GFN1-xTB (tight binding) gives Si7GeSn6 in No. 44 a unit cell volume (Z = 2) of 739.4 Å³ and a volume per atom of 26.41 Å³.